Calculated properties

Compound & Space group & Method & Magnetic moment per formula unit [μB] \\
\hline
B2 CsBr & - & DFT-r2SCAN & 0.00 \\
C16 Nb7 Sr1 Zr8 & P-1 & DFT-r2SCAN & 0.00 \\